DFT results

## WC-type hafnium monosulfide
r²SCAN results
resistivity times mean free path along worst axis: 215 ×10⁻¹⁶ Ω m²

## CrFe4 [Fmmm]
r²SCAN results
resistivity times mean free path along worst axis: 14.4 ×10⁻¹⁶ Ω m²
spin polarisation of current: 34 %

## Pd3AuIn [Cmcm]
r²SCAN results
resistivity times mean free path along worst axis: 13.7 ×10⁻¹⁶ Ω m²

## Ta6WRh [I4/mmm]
r²SCAN results
resistivity times mean free path along worst axis: 18.7 ×10⁻¹⁶ Ω m²

## Ca2Rh3Ir2B4 [Fmmm]
r²SCAN results
resistivity times mean free path along worst axis: 25.5 ×10⁻¹⁶ Ω m²

## Ba4Au3Ga [Pmm2]
r²SCAN results
resistivity times mean free path along worst axis: 85.6 ×10⁻¹⁶ Ω m²

## MnAu5Bi [P4/mmm]
r²SCAN results
resistivity times mean free path along worst axis: 17.4 ×10⁻¹⁶ Ω m²

## HfRh4In3 [I4/mmm]
r²SCAN results
resistivity times mean free path along worst axis: 27.6 ×10⁻¹⁶ Ω m²

## W2RhPt5 [Amm2]
r²SCAN results
resistivity times mean free path along worst axis: 43.7 ×10⁻¹⁶ Ω m²

## ScTe5 [Cm]
r²SCAN+rVV10 results
resistivity times mean free path along worst axis: 226 ×10⁻¹⁶ Ω m²

## CoNi3Rh2 [C2/m]
r²SCAN results
resistivity times mean free path along worst axis: 11.4 ×10⁻¹⁶ Ω m²
spin polarisation of current: 21 %

## Ba4AgGa3 [Pmm2]
r²SCAN results
resistivity times mean free path along worst axis: 65.5 ×10⁻¹⁶ Ω m²
spin polarisation of current: -5 %